Calculated properties

TmCuB5O10 in Ibam, T/K = 300; DFT (r2SCAN); 50% quantile of the κL-weighted phonon frequency distribution 85 cm⁻¹; 90% quantile of the κL-weighted phonon frequency distribution 392 cm⁻¹
SrCaNiZn in R3m, (11-20) surface, 8.3 Å film; r²SCAN+rVV10; WF 2.98 eV
KTlMnCl4 in P21/m; r²SCAN+U+rVV10; V/N 29.0 Å3/atom
Rh5Sn7 in I4mm; DFT (r2SCAN); elastic tensor component C11 214 GPa; elastic tensor component C12 104 GPa; elastic tensor component C13 87.3 GPa; elastic tensor component C33 207 GPa; elastic tensor component C44 53.8 GPa; elastic tensor component C66 81.5 GPa
trigonal AgScSe2(0001)/tetragonal SrWO4(112) heterojunction; r²SCAN+rVV10 with HSE06 band edges; Ev(film) - Ev(substrate) 4.12 eV; Ec(film) - Ec(substrate) -0.48 eV
ZnGa8Al5 in I-4; DFT (r2SCAN); interband imaginary permittivity ε″ at 3 eV 13; interband imaginary permittivity ε″ at 5 eV 2.3
Ba2PtH4 in I4/mmm; hybrid DFT (HSE06) (remark: doubtful: two programs disagree under PBEsol); D_calc 6.426 g/cm^3; c lattice constant 14.59 angstrom
RhPd3Si2 in Pmc21; DFT (r2SCAN); unscreened free-carrier plasma energy ħω_p 3.37 eV; minimum principal-axis bare plasma energy ħω_p,min 2.40 eV; lowest plasmon energy 17.94 eV; solar absorptance of an opaque sample 46 %; T_lum (film thickness 10 nm) 24 %; spectral width of the indefinite-permittivity range 0.00 eV
spinel ZnAl2S4; hybrid DFT (HSE06); calculated smallest valence-to-conduction band separation at the same k-point 3.50 eV; D_calc 3.27 g/cm^3; energy relative to the most stable decomposition products -32 meV atom⁻¹; vs experiment: density 3.25 g/cm³ (spinel, experimental density)
CoNiCd2 in P4/mmm; PET-OMat-S (machine-learned potential); lowest ω_opt(Γ) (< 0 if imaginary) 99.68 cm⁻¹
Ba2Au4InSn3 in P-4m2; DFT (r2SCAN); E_f -0.66 eV atom⁻¹
MoO3 in Cmcm, conduction electrons; r²SCAN + spin-orbit coupling (remark: The undoped crystal's own electrons and holes change the coefficient by 10 μV/K or more up to 10¹⁹ per cm³ at 600 K and up to 10²⁰ at 900 K, and the second set's often at heavier doping and lower temperature too. Those values hang on the gap, and on giving electrons and holes the same relaxation time. r2SCAN usually makes a gap too narrow. HSE06 gives these bands a gap of 1.10 eV); absolute Seebeck coefficient S(T = 600 K) at doping level N = 1e+18 cm⁻³ -242 μV K⁻¹; absolute Seebeck coefficient S(T = 600 K) at doping level N = 1e+19 cm⁻³ -275 μV K⁻¹; absolute Seebeck coefficient S(T = 600 K) at doping level N = 1e+20 cm⁻³ -156 μV K⁻¹; absolute Seebeck coefficient S(T = 600 K) at doping level N = 1e+21 cm⁻³ -36 μV K⁻¹
Ba4In2Te2S5 in P4/mbm, (1 0 1) slab, top layer Ba, then Te; r²SCAN+rVV10; outward relaxation of surface Ba atoms relative to the slab center -0.39 angstrom
cubic C(100) on an orthorhombic AlInN2(100) [wurtzite (11-20)] substrate; r²SCAN+rVV10; interfacial work of separation 4.39 J/m^2; shortest interatomic distance across the interface 1.30 angstrom
Gd6MoO12 in R-3, neutral Mo vacancy, Mo-rich; DFT (r2SCAN); defect formation enthalpy ΔHf 14.54 eV
ordered Cd0.75Zn0.25Se in P-43m, substitutional Dy on the Cd site, Δμ at the growth limit of lowest defect ΔHf; r²SCAN+rVV10 with HSE06 band edges; formation energy in the +1 charge state with the Fermi level at the valence band maximum -0.30 eV; formation energy in the 0 charge state with the Fermi level at the valence band maximum 1.38 eV
Na2In in C2221; DFT (r2SCAN); PDOS(EF) of indium 5s orbitals per eV per atom of In 0.016; PDOS(EF) of indium 5p orbitals per eV per atom of In 0.15
SrScCuSeTe2 in Cmcm, (1 1 0) slab, thickness t = 11.9 Å; TM (remark: doubtful: it includes the strain energy of another functional's geometry); specific surface energy 0.63 J/m^2
beta-Ga2O3 in C2/m, S on O's site next to S on O's site; PBE0 (remark: S_O–S_O(+4) may not be converged; the host may rearrange around S_O–S_O(+4)); (+4/+2) defect level above the top of the valence band 1.08 eV
BaAuAlGe2 in I4mm; DFT (PBEsol); E_f -0.53 eV atom⁻¹
Hg3S2Se in P-4m2; Stillinger-Weber (force field); elastic constant C44 26.75 GPa; Hill-averaged Poisson ratio 0.341; polycrystalline longitudinal elastic wave velocity vl 3.406 km s⁻¹; speed of sound (shear waves, polycrystal) 1.673 km s⁻¹; Debye temperature from elastic constants 188.6 K
KLi2YCl6 in R3; r²SCAN+rVV10; E_f -2.38 eV atom⁻¹
β-Si3N4 in P63/m, defect pair of substitutional Hf on the Si site and substitutional B on the Si site; hybrid DFT (HSE06) (remark: some electrons of B_Si–Hf_Si(-2) may be the host's own; some electrons of B_Si–Hf_Si(-3) may be the host's own); (−2/−3) defect level above the top of the valence band 5.46 eV; (−2/−3) defect level below the bottom of the conduction band 0.32 eV
HfSSe in P63mc; r²SCAN+rVV10; elastic constant C13 8.70 GPa; elastic constant C33 35.35 GPa; elastic constant C44 7.43 GPa; Hill-averaged Poisson ratio 0.240
Y4Pd3Al16 in P4/mmm; DFT (r2SCAN); E_f -0.60 eV atom⁻¹
ordered Mg0.5Zn0.5Rh3 in C2/m; DFT (r2SCAN); 400–700 nm absorption cross section per volume of a sphere in water in the small-particle limit 9.1 μm²/μm³; 700–1350 nm absorption cross section per volume of a sphere in water in the small-particle limit 2.6 μm²/μm³
CuInGeS4 in I-4; DFT (r2SCAN); mean atoms-in-molecules (AIM) charge on Cu 0.55 e; mean atoms-in-molecules (AIM) charge on In 1.34 e; mean atoms-in-molecules (AIM) charge on Ge 1.39 e; mean atoms-in-molecules (AIM) charge on S -0.82 e
β-TiCl3; r²SCAN+U+rVV10; me* (∥ ab) 18 m_e; c-axis electron effective mass 4.4 m_e
Rb2KZnBr5 in I4/mcm; r²SCAN+rVV10; average QTAIM atomic volume of Rb 27.0 Å3; average QTAIM atomic volume of K 24.8 Å3; average QTAIM atomic volume of Zn 13.4 Å3; average QTAIM atomic volume of Br 41.3 Å3
IrPtGe2Si2 in R-3m, +1.2% biaxial strain in the (0001) plane; DFT (r2SCAN); cell length a 4.164 angstrom; c lattice constant 20.07 angstrom; D_calc 9.733 g/cm^3; mean nearest-neighbour distance 2.518 angstrom; shortest Ge–neighbor distance in the first coordination shell 2.535 angstrom; distance from Ge to its farthest first-shell neighbor 2.540 angstrom
ordered Mg0.5Hg0.5S in R-3m, P = 6 GPa; hybrid DFT (HSE06); volumetric change -10.95 %
cubic Cu3NbS4(100) on a tetragonal BiOBr(001) substrate; r²SCAN+rVV10; shortest interatomic distance across the interface 2.46 angstrom